First-principles data

[r²SCAN+rVV10] hexagonal K2MgSn (P63/mmc, hexagonal): volume of the unit cell (8 atoms) = 284.5 Å³
[PBEsol] spinel Ge3N4: volume of the unit cell = 557.8 Å³, number of formula units Z = 8, volume per atom = 9.960 Å³
[PET-OMAD-S+D3(BJ) (machine-learned potential)] orthorhombic AlInSe3 (Cmc21, orthorhombic): volume of the unit cell (20 atoms) = 481.5 Å³, volume per atom = 24.07 Å³
[CHGNet 0.3.0 (machine-learned potential)] orthorhombic ordered MgSe0.125Te0.875 (Pmm2, orthorhombic): volume of the unit cell = 536.0 Å³, number of atoms in the cell = 16, volume per atom = 33.50 Å³
[PET-MAD-S 1.6 (machine-learned potential)] orthorhombic O5Ta2 (Pmmn, orthorhombic): volume of the unit cell (14 atoms) = 193.3 Å³
[r²SCAN+rVV10] rhombohedral HN2Ta (R3m, rhombohedral): volume of the unit cell (hexagonal axes, 12 atoms) = 131.2 Å³
[r2SCAN] orthorhombic SiTaV4 (Cmmm, orthorhombic): volume of the unit cell = 168.1 Å³, number of formula units Z = 2, volume per atom = 14.01 Å³
[PBEsol] SrCaSn2O6 (Fm-3m): volume of the unit cell (40 atoms) = 525.7 Å³, volume per atom = 13.14 Å³